First-principles data

Task: estimate the DFT-PBEsol result for Cs2TeI6 (Fm-3m).
Answer: unit cell volume 1561 Å³, number of atoms in the cell 36 and volume per atom 43.37 Å³

Task: estimate the hybrid DFT (HSE06) result for Zn2Hf3Ta2O13 (P1).
Answer: unit cell volume 219.2 Å³ and number of formula units Z 1

Q: What does DFT (LDA) give for VTiSi2 (Pmmm)?
A: The unit cell volume (4 atoms) is 52.27 Å³.

Task: estimate the hybrid DFT (HSE06) result for Ta3O6N (Cm).
Answer: volume of the unit cell (60 atoms) 825.6 Å³